Calculated properties

RuV3 [Immm] was studied in r2SCAN, where its volume of the conventional unit cell equals 105.3 Å³ and its number of atoms in the cell equals 8.